orthorhombic MoTa3 [No. 51] by r²SCAN -> CIELAB lightness L* 76, color coordinate a* 2, CIE 1976 b* coordinate 0.00, CIELAB chroma 2
N substituting for Si at the type-B NiSi2(111)/Si(111) interface, 2D concentration of 1.95×10¹⁴ atoms per cm² by HSE (remark: another sort of site lies lower; an idealized interface; the same calculation in r2SCAN failed its lab check) -> solute segregation energy ΔE_seg referenced to a bulk-like site in Si -0.13 eV, impurity segregation energy (interface minus bulk NiSi2) -0.67 eV, partition energy ΔE_part (NiSi2 − Si) 0.54 eV, change in n-type Schottky barrier height (doped − undoped) -0.08 eV
monoclinic Cu4MgMnS8Si2 [No. 6] by AM05+U+SOC -> maximum atom-resolved spin moment 4.516 μB, maximum absolute m_orb over all atomic sites 0.001 μB
hexagonal AlSiSr [No. 187] by r²SCAN -> g(E_F) 0.41 per eV per atom
tetragonal hafnium silicon selenide [No. 129] by PBEsol with the coupling to phonons (remark: relaxed again to a c axis 11% shorter than its try's) -> Sommerfeld constant γ 1.18 mJ/(mol K²)
Y4SbTe3 [Cmmm] by r²SCAN+rVV10 -> Sb-site V_zz -0.97 ×10²¹ V/m², (V_xx − V_yy)/V_zz at the Sb site 0.25, unsigned quadrupole coupling constant (QCC) of Sb 12.7 MHz, Sb NQR frequency ν_NQR (highest line) 3.77 MHz
monoclinic La2N7P3 [No. 15], holes by HSE06 with spin–orbit coupling -> thermopower at 900 K for a doping level of 1e+18 cm⁻³ 794 uV/K, thermopower at 900 K for a doping level of 1e+19 cm⁻³ 595 uV/K, thermopower at 900 K for a doping level of 1e+20 cm⁻³ 398 uV/K, thermopower at 900 K for a doping level of 1e+21 cm⁻³ 203 uV/K
AgGaSiS4 [I-4] by r²SCAN -> avg. Bader vol. (Ag) 21.2 Å^3, avg. Bader vol. (Ga) 12.6 Å^3, avg. Bader vol. (Si) 5.8 Å^3, avg. Bader vol. (S) 28.8 Å^3
orthorhombic NiSbSn [No. 31] by SevenNet-l3i5 (machine-learned potential) (remark: doubtful: it relaxed to a cell whose proportions differ from the given one's by over 8%) -> bulk modulus 84 GPa
tetragonal Ni3Pt [No. 139] by GGA-PBEsol -> λ_ep (minority spin) 0.32, minority-spin transport electron-phonon coupling constant 0.35
monoclinic CaCrCuS3 [No. 11] by r²SCAN -> average spin moment per Cr atom including induced moments 3 μB
InGaZnO4 [P2/m], Sn on Ga's site next to interstitial F, an ordered alloy by HSE (remark: F_i can rearrange into a lower defect) -> E_bind ((Sn(Ga)-F(i))^• from Sn(Ga)^• + F(i)^×, > 0 is attractive) 0.58 eV, E_bind ((Sn(Ga)-F(i))^× from Sn(Ga)^• + F(i)′, > 0 is attractive) 0.88 eV